{"formula": "Ti4VMn", "sg": "C2/m", "xc": "r²SCAN", "energy above the hull (EAH) [meV atom⁻¹]": 89, "atomization energy per atom [eV atom⁻¹]": 4.42, "electronic DOS g(EF) [per eV per atom]": 1.17, "γ_bare [mJ/(mol K²)]": 16.62, "D_calc [g/cm^3]": 5.12}
{"formula": "Sr6PtAu2", "sg": "Pnnm", "xc": "r²SCAN", "energy above the hull (EAH) [meV atom⁻¹]": 12, "atomization energy per atom [eV atom⁻¹]": 3.22, "electronic DOS g(EF) [per eV per atom]": 0.36, "γ_bare [mJ/(mol K²)]": 7.74, "D_calc [g/cm^3]": 5.05, "formation energy per atom including spin-orbit coupling [eV atom⁻¹]": -0.609}
{"formula": "MnRhPtAl", "sg": "I-4m2", "xc": "r²SCAN", "energy above the hull (EAH) [meV atom⁻¹]": 66, "atomization energy per atom [eV atom⁻¹]": 5.38, "electronic DOS g(EF) [per eV per atom]": 0.14, "γ_bare [mJ/(mol K²)]": 1.32, "D_calc [g/cm^3]": 11.23, "formation energy per atom including spin-orbit coupling [eV atom⁻¹]": -0.884}
{"formula": "RuCo2Ni", "sg": "P-6m2", "xc": "PBEsol+DMFT", "electronic specific-heat coefficient γ [mJ/(mol K²)]": 38.756}
{"formula": "MgZrRu4", "sg": "F-43m", "xc": "PBEsol+DMFT", "electronic specific-heat coefficient γ [mJ/(mol K²)]": 20.826}
{"formula": "Y3Ni6Al2", "sg": "Im-3m", "xc": "first-order quasi-harmonic phonons in HSE06 (with r2SCAN's k-mesh correction)", "HSE06 direction-averaged linear CTE at room temperature [ppm/K]": 11.55, "linear expansion coefficient α averaged over 300–1000 K with the HSE06 hybrid functional [ppm/K]": 12.1, "average Grüneisen parameter at room temperature (HSE06)": 1.49, "rate of pressure rise with temperature at constant volume (HSE06, 300 K) [MPa/K]": 3.63, "HSE06-calculated bulk modulus in the Reuss approximation at room temperature [GPa]": 102.3, "isobaric molar heat capacity at room temperature using the HSE06 hybrid functional [J/(mol K)]": 264}
{"formula": "double perovskite Gd2ZnTiO6", "xc": "r²SCAN", "50 K vibrational entropy [J/(mol K)]": 16, "100 K vibrational entropy [J/(mol K)]": 57, "200 K vibrational entropy [J/(mol K)]": 143, "298 K vibrational entropy [J/(mol K)]": 216, "600 K vibrational entropy [J/(mol K)]": 370, "1000 K vibrational entropy [J/(mol K)]": 492}
{"formula": "nickel (Ni)", "sg": "P63/mmc", "xc": "r²SCAN", "energy above the hull (EAH) [meV atom⁻¹]": 17, "atomization energy per atom [eV atom⁻¹]": 4.64, "electronic DOS g(EF) [per eV per atom]": 1.30, "γ_bare [mJ/(mol K²)]": 3.07, "D_calc [g/cm^3]": 9.24, "lab value": "Ni (Fm-3m): cohesive energy = 4.44 eV per atom (0 K), Sommerfeld coefficient = 7 mJ/(mol K²) (low-temperature calorimetry); Ni (fcc, Fm-3m): density = 8.9 g/cm³ (298 K)"}
{"formula": "Bi10Te3", "sg": "R-3m", "xc": "r2SCAN+rVV10", "50 K vibrational entropy [J/(mol K)]": 173, "100 K vibrational entropy [J/(mol K)]": 354, "200 K vibrational entropy [J/(mol K)]": 564, "298 K vibrational entropy [J/(mol K)]": 692, "600 K vibrational entropy [J/(mol K)]": 916, "1000 K vibrational entropy [J/(mol K)]": 1082}
{"formula": "Sr2MgPd3Sb4", "sg": "P-4m2", "xc": "r²SCAN", "energy above the hull (EAH) [meV atom⁻¹]": 33, "atomization energy per atom [eV atom⁻¹]": 3.60, "electronic DOS g(EF) [per eV per atom]": 0.36, "γ_bare [mJ/(mol K²)]": 8.4, "D_calc [g/cm^3]": 6.88, "formation energy per atom including spin-orbit coupling [eV atom⁻¹]": -0.819}
{"formula": "Sc4GeN3", "sg": "P63/mmc", "xc": "r²SCAN", "energy above the hull (EAH) [meV atom⁻¹]": 31, "atomization energy per atom [eV atom⁻¹]": 6.12, "electronic DOS g(EF) [per eV per atom]": 0.14, "γ_bare [mJ/(mol K²)]": 2.72, "D_calc [g/cm^3]": 4.59}
{"formula": "compound FeAl6", "xc": "r²SCAN", "relative volume change upon formation from the pure elements [%]": -4.32, "formation enthalpy [kJ/mol]": -86.8, "ΔE vs. competing phases [kJ/mol]": -8.4, "E-modulus [GPa]": 169, "modulus of hydrostatic compression [GPa]": 118, "isotropic shear modulus G [GPa]": 67}
{"formula": "MoPb2", "sg": "I4/mcm", "xc": "PBEsol+DMFT", "electronic specific-heat coefficient γ [mJ/(mol K²)]": 5.868}
{"formula": "Ga3Al", "sg": "Cmmm", "xc": "r²SCAN", "energy above the hull (EAH) [meV atom⁻¹]": 126, "atomization energy per atom [eV atom⁻¹]": 2.90, "electronic DOS g(EF) [per eV per atom]": 0.36, "γ_bare [mJ/(mol K²)]": 3.44, "D_calc [g/cm^3]": 5.72}
{"formula": "dihafnium silicide (Hf2Si)", "sg": "I4/mcm", "case": "element: Hf", "xc": "r2SCAN, harmonic", "upper-to-lower edge frequency ratio of the lowest phonon band gap (r2SCAN, 1 if no gap)": 1.61, "r2SCAN ZPE [meV atom⁻¹]": 35.7, "harmonic vibrational entropy at 298 K from r2SCAN [J/(mol K)]": 93.9, "centroid of the Hf-projected phonon DOS calculated with r2SCAN [cm^-1]": 127, "hafnium mean force constant ⟨F⟩ calculated with r2SCAN [N/m]": 184, "RMS displacement of Hf along one axis at 0 K (r2SCAN) [Å]": 0.0283}
{"formula": "MoTlBr6", "sg": "Fm-3m", "xc": "PBEsol+DMFT", "electronic specific-heat coefficient γ [mJ/(mol K²)]": 83.52}
{"formula": "VMnP", "sg": "Pnma", "xc": "r²SCAN", "energy above the hull (EAH) [meV atom⁻¹]": 0.0, "atomization energy per atom [eV atom⁻¹]": 4.51, "electronic DOS g(EF) [per eV per atom]": 0.60, "γ_bare [mJ/(mol K²)]": 4.26, "D_calc [g/cm^3]": 6.34}
{"formula": "YAuSi", "sg": "P63/mmc", "xc": "r²SCAN", "energy above the hull (EAH) [meV atom⁻¹]": 0.0, "atomization energy per atom [eV atom⁻¹]": 4.99, "electronic DOS g(EF) [per eV per atom]": 0.44, "γ_bare [mJ/(mol K²)]": 3.09, "D_calc [g/cm^3]": 8.40, "formation energy per atom including spin-orbit coupling [eV atom⁻¹]": -0.952}
{"formula": "TiP2Se6", "sg": "R3", "xc": "r2SCAN+rVV10", "50 K vibrational entropy [J/(mol K)]": 42.3, "100 K vibrational entropy [J/(mol K)]": 113.4, "200 K vibrational entropy [J/(mol K)]": 223.2, "298 K vibrational entropy [J/(mol K)]": 300.6, "600 K vibrational entropy [J/(mol K)]": 449.1, "1000 K vibrational entropy [J/(mol K)]": 561.6}
{"formula": "SrMn3(PO4)3", "sg": "Imma", "xc": "r2SCAN+U", "constant-volume heat capacity at 50 K [J/(mol K)]": 48, "constant-volume heat capacity at 100 K [J/(mol K)]": 139, "constant-volume heat capacity at 200 K [J/(mol K)]": 255, "constant-volume heat capacity at 298 K [J/(mol K)]": 323, "constant-volume heat capacity at 600 K [J/(mol K)]": 416, "constant-volume heat capacity at 1000 K [J/(mol K)]": 450}
{"formula": "Mg2Rh5ZnSi2", "sg": "P4/mbm", "xc": "r²SCAN", "energy above the hull (EAH) [meV atom⁻¹]": 24, "atomization energy per atom [eV atom⁻¹]": 4.88, "electronic DOS g(EF) [per eV per atom]": 0.27, "γ_bare [mJ/(mol K²)]": 6.4, "D_calc [g/cm^3]": 7.86}
{"formula": "Ni3Cr(PO4)4", "sg": "Pm", "xc": "r2SCAN+U", "energy above the hull (EAH) [meV atom⁻¹]": 108, "electronic DOS g(EF) [per eV per atom]": 0.10, "γ_bare [mJ/(mol K²)]": 6.0, "D_calc [g/cm^3]": 3.93}
{"formula": "sodium germanate (Na2GeO3)", "sg": "Cmc21", "xc": "r2SCAN, quasi-harmonic to first order, at constant pressure, with the electrons' part, if any", "r2SCAN-calculated heat capacity Cp at room temperature [J/(mol K)]": 120.0}
{"formula": "LaPtAs", "sg": "I41md", "xc": "r²SCAN", "energy above the hull (EAH) [meV atom⁻¹]": 26, "atomization energy per atom [eV atom⁻¹]": 5.61, "electronic DOS g(EF) [per eV per atom]": 0.41, "γ_bare [mJ/(mol K²)]": 2.94, "D_calc [g/cm^3]": 9.95, "formation energy per atom including spin-orbit coupling [eV atom⁻¹]": -1.429}
{"formula": "SnPb2SiO8", "sg": "C2/m", "xc": "PET-OMAD-S (machine-learned potential)", "lowest zone-centre optic mode frequency (negative when imaginary) [cm^-1]": 65.11, "directionally averaged linear coefficient of thermal expansion (CTE) at room temperature [ppm/K]": 6.059, "thermodynamic Grüneisen parameter γth at room temperature": 1.099, "constant-pressure heat capacity at room temperature [J/(mol K)]": 228.7, "entropy at 298.15 K [J/(mol K)]": 231.0}
{"formula": "CrTa2Se4", "sg": "C2/m", "xc": "r²SCAN", "energy above the hull (EAH) [meV atom⁻¹]": 35, "atomization energy per atom [eV atom⁻¹]": 5.06, "electronic DOS g(EF) [per eV per atom]": 0.31, "γ_bare [mJ/(mol K²)]": 5.11, "D_calc [g/cm^3]": 8.74, "formation energy per atom including spin-orbit coupling [eV atom⁻¹]": -0.843}
{"formula": "PtZnGa", "sg": "P42/mmc", "xc": "r²SCAN", "energy above the hull (EAH) [meV atom⁻¹]": 32, "atomization energy per atom [eV atom⁻¹]": 3.87, "electronic DOS g(EF) [per eV per atom]": 0.37, "γ_bare [mJ/(mol K²)]": 2.58, "D_calc [g/cm^3]": 10.6, "formation energy per atom including spin-orbit coupling [eV atom⁻¹]": -0.519}
{"formula": "PtVSe5", "sg": "Cmcm", "xc": "r2SCAN+rVV10", "energy above the hull (EAH) [meV atom⁻¹]": 96, "atomization energy per atom [eV atom⁻¹]": 3.97, "electronic DOS g(EF) [per eV per atom]": 0.21, "γ_bare [mJ/(mol K²)]": 3.43, "D_calc [g/cm^3]": 7.12, "formation energy per atom including spin-orbit coupling [eV atom⁻¹]": -0.458}
{"formula": "nickel digermanide (NiGe2)", "sg": "C2/m", "case": "+3% uniaxial strain along [100], other dimensions held", "xc": "PBEsol+DMFT", "electronic specific-heat coefficient γ [mJ/(mol K²)]": 2.673}
{"formula": "Li3PaHf2Se6", "sg": "C2/m", "xc": "r²SCAN", "energy above the hull (EAH) [meV atom⁻¹]": 49, "atomization energy per atom [eV atom⁻¹]": 4.70, "electronic DOS g(EF) [per eV per atom]": 0.29, "γ_bare [mJ/(mol K²)]": 8.2, "D_calc [g/cm^3]": 7.10, "formation energy per atom including spin-orbit coupling [eV atom⁻¹]": -1.446}
{"formula": "amorphous Ge18Ga16Te66", "xc": "r2SCAN+rVV10", "remark": "a learned potential made the glass", "phonon entropy at room temperature [k_B per atom]": 5.53, "ZPE [meV atom⁻¹]": 20.9}
{"formula": "Nb5MoSb2", "sg": "P-4m2", "xc": "r²SCAN", "energy above the hull (EAH) [meV atom⁻¹]": 0.0, "atomization energy per atom [eV atom⁻¹]": 5.68, "electronic DOS g(EF) [per eV per atom]": 0.38, "γ_bare [mJ/(mol K²)]": 7.12, "D_calc [g/cm^3]": 9.26, "formation energy per atom including spin-orbit coupling [eV atom⁻¹]": -0.320}